Calculated properties

Within r²SCAN+rVV10 and r²SCAN, K3NbS4 in Pnma is found to have an electron Fröhlich coupling constant of 6.63, a hole–LO-phonon Fröhlich coupling α_h of 5.32, a hole polaron binding energy of 121 meV and an effective longitudinal optical phonon frequency of 21 meV.

Within r2SCAN, Ag2InBSe4 in I-4 is found to have an electron Fröhlich coupling constant of 0.299, a polaronic binding energy of a conduction electron of 6.6 meV, a conduction-band polaron mass of 0.12 m₀, a hole–LO-phonon Fröhlich coupling α_h of 0.744, a hole polaron binding energy of 17 meV and a m_pol (holes) of 0.79 m₀.

NaLuP2S6 in P-1 was studied in r2SCAN, where its electron Fröhlich coupling constant equals 2.85, its polaronic binding energy of a conduction electron equals 68 meV, its conduction-band polaron mass equals 2.0 m₀ and its effective longitudinal optical phonon frequency equals 23 meV.

Zn2HfO4 in C2/m was studied in r2SCAN, where its electron Fröhlich coupling constant equals 1.66, its polaronic binding energy of a conduction electron equals 114 meV, its conduction-band polaron mass equals 0.50 m₀, its hole–LO-phonon Fröhlich coupling α_h equals 3.25, its hole polaron binding energy equals 230 meV and its m_pol (holes) equals 3.0 m₀.

Within r2SCAN, delafossite SmCuO2 is found to have an electron Fröhlich coupling constant of 1.79, a polaronic binding energy of a conduction electron of 88 meV, a conduction-band polaron mass of 0.92 m₀ and an effective longitudinal optical phonon frequency of 48 meV.

ZnIn2TeS3 in P1 was studied in r²SCAN+rVV10 and r²SCAN, where its electron Fröhlich coupling constant equals 0.501, its polaronic binding energy of a conduction electron equals 16 meV, its conduction-band polaron mass equals 0.20 m₀, its hole–LO-phonon Fröhlich coupling α_h equals 0.915, its hole polaron binding energy equals 29 meV and its effective longitudinal optical phonon frequency equals 32 meV.

SrGe3Se4 in Pm was studied in r²SCAN+rVV10 and r²SCAN, where its electron Fröhlich coupling constant equals 0.779, its polaronic binding energy of a conduction electron equals 14 meV, its conduction-band polaron mass equals 0.35 m₀, its hole–LO-phonon Fröhlich coupling α_h equals 0.872, its hole polaron binding energy equals 16 meV and its m_pol (holes) equals 0.46 m₀.

Within r2SCAN, rhombohedral Ba2BiSbO6 is found to have an electron Fröhlich coupling constant of 1.66, a polaronic binding energy of a conduction electron of 95 meV, a conduction-band polaron mass of 0.50 m₀, a hole–LO-phonon Fröhlich coupling α_h of 2.90, a hole polaron binding energy of 168 meV and a m_pol (holes) of 2.0 m₀.

actinium sesquioxide (Ac2O3) in P-3m1 was studied in r2SCAN, where its electron Fröhlich coupling constant equals 1.76, its polaronic binding energy of a conduction electron equals 103 meV, its conduction-band polaron mass equals 0.46 m₀ and its effective longitudinal optical phonon frequency equals 57 meV.

Within r²SCAN+rVV10 and r²SCAN, Ba2Mg2Sb2O in P6_3/mmc is found to have an electron Fröhlich coupling constant of 0.932, a polaronic binding energy of a conduction electron of 24 meV, a conduction-band polaron mass of 0.38 m₀, a hole–LO-phonon Fröhlich coupling α_h of 1.03, a hole polaron binding energy of 26 meV and a m_pol (holes) of 0.62 m₀.

Ca3GaN3 in P63/m was studied in r2SCAN, where its electron Fröhlich coupling constant equals 0.781, its polaronic binding energy of a conduction electron equals 48 meV, its conduction-band polaron mass equals 0.30 m₀ and its effective longitudinal optical phonon frequency equals 61 meV.

Ga4AlSb5 in R3m was studied in r²SCAN+rVV10 and r²SCAN, where its electron Fröhlich coupling constant equals 0.024, its polaronic binding energy of a conduction electron equals 0.73 meV, its conduction-band polaron mass equals 0.043 m₀, its hole–LO-phonon Fröhlich coupling α_h equals 0.064, its hole polaron binding energy equals 1.9 meV and its m_pol (holes) equals 0.31 m₀.

Within r²SCAN+rVV10 and r²SCAN, Ag2CdSnS4 in I-42m is found to have an electron Fröhlich coupling constant of 0.313, a polaronic binding energy of a conduction electron of 10 meV, a conduction-band polaron mass of 0.13 m₀, a hole–LO-phonon Fröhlich coupling α_h of 0.727, a hole polaron binding energy of 23 meV and a m_pol (holes) of 0.88 m₀.

Within r²SCAN+rVV10 and r²SCAN, KNaSe in Pnma is found to have an electron Fröhlich coupling constant of 1.76, a polaronic binding energy of a conduction electron of 42 meV, a conduction-band polaron mass of 0.36 m₀, a hole–LO-phonon Fröhlich coupling α_h of 4.48, a hole polaron binding energy of 113 meV and an effective longitudinal optical phonon frequency of 24 meV.

K3MoO3(PO4) in C2/m was studied in r2SCAN, where its electron Fröhlich coupling constant equals 12.8, its hole–LO-phonon Fröhlich coupling α_h equals 19.9 and its effective longitudinal optical phonon frequency equals 39 meV.

GaIrS in Pmn2_1 was studied in r2SCAN, where its electron Fröhlich coupling constant equals 0.332, its polaronic binding energy of a conduction electron equals 7.9 meV, its conduction-band polaron mass equals 0.63 m₀, its hole–LO-phonon Fröhlich coupling α_h equals 0.264, its hole polaron binding energy equals 6.3 meV and its m_pol (holes) equals 0.40 m₀.

Within r2SCAN, ZnAu2F8 in P2_1/c is found to have an electron Fröhlich coupling constant of 4.62, a polaronic binding energy of a conduction electron of 174 meV, a hole–LO-phonon Fröhlich coupling α_h of 7.12 and an effective longitudinal optical phonon frequency of 36 meV.

Within r2SCAN, zircon thorium orthogermanate is found to have an electron Fröhlich coupling constant of 2.17, a polaronic binding energy of a conduction electron of 146 meV, a conduction-band polaron mass of 0.84 m₀, a hole–LO-phonon Fröhlich coupling α_h of 3.97, a hole polaron binding energy of 276 meV and an effective longitudinal optical phonon frequency of 65 meV.

MgH4C4O6 in I222 was studied in r2SCAN, where its electron Fröhlich coupling constant equals 4.43, its polaronic binding energy of a conduction electron equals 302 meV, its conduction-band polaron mass equals 9.8 m₀, its hole–LO-phonon Fröhlich coupling α_h equals 4.74, its hole polaron binding energy equals 323 meV and its m_pol (holes) equals 12 m₀.

Within r²SCAN+rVV10 and r²SCAN, AgInGeTe4 in I-4 is found to have an electron Fröhlich coupling constant of 0.335, a polaronic binding energy of a conduction electron of 5.9 meV, a conduction-band polaron mass of 0.54 m₀, a hole–LO-phonon Fröhlich coupling α_h of 0.300, a hole polaron binding energy of 5.2 meV and a m_pol (holes) of 0.40 m₀.

Within r2SCAN, zinc orthosilicate (Zn2SiO4) in I-42d is found to have an electron Fröhlich coupling constant of 1.97, a polaronic binding energy of a conduction electron of 113 meV, a conduction-band polaron mass of 0.52 m₀, a hole–LO-phonon Fröhlich coupling α_h of 7.07 and an effective longitudinal optical phonon frequency of 56 meV.

Within r²SCAN+rVV10 and r²SCAN, NaCHN4·H2O in Pmma is found to have an electron Fröhlich coupling constant of 5.33, a polaronic binding energy of a conduction electron of 226 meV, a hole–LO-phonon Fröhlich coupling α_h of 5.23, a hole polaron binding energy of 229 meV and an effective longitudinal optical phonon frequency of 38 meV.

Within r2SCAN, CsSbO2 in C2/c is found to have an electron Fröhlich coupling constant of 3.78, a polaronic binding energy of a conduction electron of 139 meV and an effective longitudinal optical phonon frequency of 35 meV.

Within r2SCAN, ZrSi2O6 in C2/c is found to have an electron Fröhlich coupling constant of 7.46 and an effective longitudinal optical phonon frequency of 87 meV.